* Hf4ZnGeC2 (P-6m2), on the lattice of Hf4AuGeC2: r²SCAN+SOC (remark: doubtful: the average over energy may be far from the value at the Fermi level itself, and can even change the other way) D(E) averaged from about 0.2 eV below to about 0.2 eV above EF 0.378 states/eV per atom